## Sc3Ga5O12 (Ia-3d)
G0W0@r2SCAN results
minimum over k of Ec(k) − Ev(k) in r2SCAN-based G0W0: 6.29 eV
difference between the direct and fundamental band gaps (G0W0 from r2SCAN): 0.00 eV

## YMoN3 (C2/c), start: r²SCAN
G0W0@r2SCAN results
minimum over k of Ec(k) − Ev(k) in r2SCAN-based G0W0: 3.28 eV
difference between the direct and fundamental band gaps (G0W0 from r2SCAN): 0.19 eV

## corundum-type In2O3 (R-3c)
G0W0@r2SCAN results
minimum over k of Ec(k) − Ev(k) in r2SCAN-based G0W0: 3.09 eV
difference between the direct and fundamental band gaps (G0W0 from r2SCAN): 0.04 eV
measured: In2O3 (Ia-3): band gap 2.7 eV

## Sr2ScSbO6 (P21/c), start: r²SCAN
G0W0@r2SCAN results
minimum over k of Ec(k) − Ev(k) in r2SCAN-based G0W0: 6.57 eV
difference between the direct and fundamental band gaps (G0W0 from r2SCAN): 0.00 eV